Computed values

Compound, Space group, Method, Remark, Elastic stiffness constant C44 [GPa], Elastic stiffness constant C55 [GPa], Elastic stiffness constant C66 [GPa], Elastic stiffness constant C15 [GPa], Elastic stiffness constant C25 [GPa], Elastic stiffness constant C35 [GPa]
monoclinic PbTiO3, C2/m, r²SCAN+rVV10, elastically unstable, 31.2, 31.6, 18.7, 22.7, 16.5, 11.8